With r2SCAN with HSE06 band edges, we obtain for O_{Se} in RuAsSe (space group P21) (2a position with (x, y, z) = (0.16, 0.37, 0.57)) a zero-phonon energy for hole capture at a centre of charge -1 of 1.28 eV, a relaxation energy E_rel (hole capture, initial charge -1) of 0.31 eV, an average vibrational quantum for hole capture by a center of charge -1 of 26 meV, a Huang–Rhys factor S (lower bound, hole capture, q = -1) of 11.8, a classical activation energy for non-radiative capture of a hole by the defect with charge -1 of 0.76 eV and a PL band maximum ħω_max for radiative capture of a VBM hole in charge state -1 of 0.97 eV.